Simulation summary

r²SCAN+rVV10 run on hexagonal ordered InAs₀.₂₅P₀.₇₅ (P6₃mc) finished: atomic volume = 26.1 Å^3/atom
r²SCAN+rVV10 run on NaTaWN4 (P-1) finished: atomic volume = 13.2 Å^3/atom
r²SCAN+rVV10 run on monoclinic Ba₆ClI₃P₂ (C2/m) finished: atomic volume = 38.2 Å^3/atom
r²SCAN+rVV10 run on Al2SbTe4 (P4/nnc) finished: atomic volume = 32.7 Å^3/atom